bixbyite-type Pr2O3(110)/K2SiF6(110) interface | r²SCAN+rVV10 | separation work: 0.53 J m⁻² | minimum atom–atom distance between film and substrate: 2.48 angstrom | interfacial dipole shift: -0.80 eV
schiavinatoite (BNbO4) | r²SCAN | energy above the convex hull: 0.0 meV/atom | cohesive energy per atom: 6.80 eV per atom | volumetric mass density: 5.23 g/cm3; vs lab value: density = 5.27 g/cm³ (zircon type, X-ray density)
AsO5S (#2) | r²SCAN | first-neighbor distance r(S–O): 1.46 angstrom | first-neighbor distance r(As–O): 1.68 angstrom
alpha-germanium, As–O complex (As_Ge–O_i) | HSE06 | E_bind (As_Ge¹⁺ + O_i⁰ → (As_Ge–O_i)¹⁺, positive means attraction): 0.16 eV
B6CaHfO18Sr6 (#148), substitutional Li impurity at the Sr site | r²SCAN with HSE06 band edges (remark: further charges may be stable) | charge-state transition level (0/1-) referenced to the VBM: 1.65 eV | charge-state transition level (0/1-) under the CBM: 4.81 eV
Li2MgSiTe4 (#121) | PBEsol, with HSE06's band energies | relative contribution of acoustic phonons to the resistivity for conduction electrons, to the nearest 5 per cent: 5 % | electron momentum relaxation time: 33 fs | electron mobility along the highest-mobility axis (full matrix elements): 150 cm²/(V s) | magnitude of the Seebeck coefficient at an electron concentration of 10¹⁸ cm⁻³ in that model: 390 μV/K | n-type density-of-states effective mass from HSE06 bands: 0.67 m0 | ab-plane electron mobility μe for tetragonal, trigonal or hexagonal symmetry: 150 cm²/(V s)
Ag2BaLaSb2 (#164) | r²SCAN+rVV10 | optical absorption per unit volume of a small spherical particle in water between 400 and 700 nm: 14 μm²/μm³ | optical absorption per unit volume of a small spherical particle in water between 700 and 1350 nm: 2.5 μm²/μm³
rhombohedral LaAlO3 (R-3c), Mg on Al's site next to Sr on La's site | PBE0 (remark: a level of Mg_Al–Sr_La may be missing) | E_bind (Mg_Al⁰ + Sr_La⁰ → (Mg_Al–Sr_La)⁰, positive means attraction): 0.49 eV